We ran r²SCAN+rVV10 on Ge2P2S6 [Pc] (at 300 K) and found that its κ_lat is 1.2 W/m·K, its monoisotopic lattice thermal conductivity is 1.2 W/m·K, its κL at 100 nm grain size is 0.89 W/m·K, its thermal diffusivity of the lattice is 0.74 mm²/s, its isochoric volumetric heat capacity is 1.57 MJ/(m³ K) and its heat-capacity-weighted anharmonic linewidth (% of frequency) is 2.3.

When BeO [P63/m] (at 6 GPa) is calculated with HSE06, the computed Eg is 8.45 eV. Experiment gives BeO (P63mc) at ambient pressure a band gap of 10.5 eV.

When Fe5Pt6Pd [Cmmm, no. 65] ((100)-layered antiferromagnetic order) is calculated with r2SCAN, the near-Fermi-level density of states (DOS, window half-width ≈ 0.4 eV) is 0.861 states/eV per atom and the largest single-site spin moment (m_max) is 3.303 μ_B.

We ran r2SCAN on Zn4P6N12Se [I-43m, no. 217] (remark: signs depend on the cell's orientation) and found that its piezoelectric coefficient d14 is 1.2 pC/N.

We ran Boltzmann equation in r²SCAN+U on MnTeO3 [Pnma, no. 62] (remark: without scattering by spins) and found that its κ_lat anisotropy ratio (max/min) at 300 K from BTE calculations using r2SCAN with a Hubbard U correction is 1.35, its r2SCAN+U phonon thermal conductivity at 300 K in the direction of poorest heat conduction is 2.06 W/m·K and its average lattice thermal conductivity at 300 K from the Boltzmann transport equation with r2SCAN+U is 2.37 W/m·K.

When NiPd3Si8 [Pm-3m, no. 221] is calculated with PET-OMAD-S (machine-learned potential), the average volume per atom is 15.2 A^3/atom.

When a F-on-O antisite (FO) in Ba2Ti4O9F2 [C2/m, no. 12] (Wyckoff position 4i (0.12, 0, 0.35)) is calculated with r²SCAN with HSE06 band edges (remark: further charges may be stable), the number of singly occupied orbitals in the +1 charge state is 0.00 and the number of singly occupied orbitals in the 0 charge state is 1.

We ran r²SCAN+rVV10 shifted to the HSE06 gap on NaLiHgSe2 [C2/m] and found that its computed blueshift of the absorption onset from the bandgap is 0.05 eV, its photon energy at which the direct absorption coefficient reaches 10 μm⁻¹ is 2.22 eV, its linear absorption coefficient (direct transitions, 589 nm) is 6.1 per μm and its ideal PCE at 0.5 μm absorber thickness (direct transitions only) is 29.8 %.

When L12 Mn3Rh [Pm-3m] is calculated with r2SCAN, the D(EF) is 0.36 per eV per atom.

When Sr2BN2Br [R-3m, no. 166] (600 K) is calculated with r2SCAN, the ω at 50% κph accumulation (100 nm grains) is 70 1/cm and the ω at 90% κph accumulation (100 nm grains) is 144 1/cm.

We ran LDA on IrAuF6 [R-3, no. 148] (remark: doubtful) and found that its average volume per atom is 12.6 A^3/atom.

We ran r2SCAN on SrCuZn2Al [Imm2, no. 44] and found that its average Bader volume per Sr atom is 18.8 Å^3, its average Bader volume per Cu atom is 22.4 Å^3, its average Bader volume per Zn atom is 20.7 Å^3 and its average Bader volume per Al atom is 15.4 Å^3.